First-principles data

When hexagonal Sn3Te3Y10 [P-62m] is calculated with r2SCAN+rVV10, harmonic, the one-dimensional root-mean-square displacement of tin at 298 K from dispersion-corrected r2SCAN is 0.0823 Å.